DFT results

We ran optB88-vdW on Pd3S2 [R32] and found that its N(E) within ~0.2 eV of E<sub>F</sub> is 0.369 states/eV per atom.